First-principles data

compound; symmetry; functional; result
CaTa2Al4; I4/mmm; r2SCAN; volume of the unit cell (14 atoms) 261.7 Å³
ZrSe; P63/mmc; r²SCAN+rVV10; unit cell volume (Z = 2) 80.64 Å³
PdB3P3; Amm2; PET-OMAD-S (machine-learned potential); "unit cell volume (14 atoms) 221.0 Å³; volume per atom 15.79 Å³"
YNb; Pm-3m; PBEsol; "unit cell volume 44.67 Å³; number of formula units Z 1; volume per atom 22.34 Å³"
FeCo2Pd; P4/mmm; PET-OMat-S (machine-learned potential); "unit-cell volume 49.36 Å³; number of formula units Z 1; volume per atom 12.34 Å³"
Zn2Cd3In3; P1; PET-OMat-S (machine-learned potential); volume of the unit cell (8 atoms) 185.6 Å³
Mg2TeS; Cm; HSE06; "unit cell volume 442.3 Å³; number of formula units Z 4"
Ti5MoCo4; P4/mmm; EAM (force field); "unit-cell volume 147.4 Å³; number of formula units Z 1"